Calculated properties

Crystal & Space group & System & Theory & Result \\
\hline
2H-molybdenum diselenide & - & free carriers (electrons) & HSE06 + SOC & maximum power factor per unit relaxation time (PF/τ) at room temperature 26 ×10¹⁰ W/(m K² s); maximum power factor per unit relaxation time (PF/τ) at 600 K 68 ×10¹⁰ W/(m K² s); maximum power factor per unit relaxation time (PF/τ) at 900 K 100 ×10¹⁰ W/(m K² s) \\
Ba$_{2}$CuSi$_{2}$O$_{7}$ & No. 113 & - & DFT-r2SCAN & nearest-neighbour Si–O distance 1.60 Å; nearest-neighbour Cu–O distance 1.95 Å; nearest-neighbour Ba–O distance 2.64 Å \\
SrAgNiF$_{6}$ & No. 14 & - & r2SCAN+U & second-order elastic constant C$_{11}$ 110 GPa; second-order elastic constant C$_{12}$ 57.4 GPa; second-order elastic constant C$_{13}$ 58.4 GPa; second-order elastic constant C$_{22}$ 94.1 GPa; second-order elastic constant C$_{23}$ 59.2 GPa; second-order elastic constant C$_{33}$ 80.7 GPa \\
Li(110)/TaN-terminated Ta$_{2}$N(11−21) & - & - & r2SCAN+rVV10 & reversible work per unit area to separate the interface into two free surfaces 2.22 J/m²; metal–substrate work of adhesion W$_{a}$ (not exceeding 2σ_metal) 1.10 J/m²; wetting angle θ 0 deg; interface distance d$_{int}$ 2.13 Å \\